First-principles data

Formula  Symmetry  Method  Result
Cu3 Ni1 O4  Fmmm, #69  MACE-MPA-0 (machine-learned potential)  unit-cell volume 353.3 Å³; number of formula units Z 4; volume per atom 11.04 Å³
Ca1 Cu2 La1 Si3 Sr1 Zn1  Ama2, #40  r2SCAN meta-GGA  unit-cell volume 782.6 Å³; number of atoms in the cell 36
HgBe7Te8  Pm  r2SCAN meta-GGA  unit-cell volume 385.8 Å³; number of formula units Z 1; volume per atom 24.11 Å³
Mg1 O6 Pt1 Sr3  R-3c, #167  r2SCAN meta-GGA  unit-cell volume (hexagonal axes, Z = 6) 893.6 Å³